Simulation summary

Formula	Space group	Case	Method	Remark	Result
MnPd8Bi2	Immm	-	r2SCAN	-	size of the spin moment per manganese atom with spin-orbit interaction included 4.25 μB
Ge(SeO3)2	P21/c	(001) surface, ending in O over Se, from the bulk band edges	r2SCAN	-	surface electron affinity 3.73 eV
monoclinic AgInS$_{2}$O$_{8}$	C2/m	-	mTASK	-	strong optical absorption onset E$_{onset}$ at 10 μm⁻¹ 6.983 eV; reflectance at 589 nm 4.844 %; refractive index at a wavelength of 589 nm 1.564; extinction coefficient k at 589 nm 0.000; refractive index at a wavelength of 193 nm 1.714; extinction coefficient k at 193 nm 0.021
cubic Ba$_{3}$WO$_{6}$ (tribarium tungstate)	Fm$\bar{3}$m	-	PBEsol	doubtful	harmonic mean of the directional hole effective masses 2.390 mₑ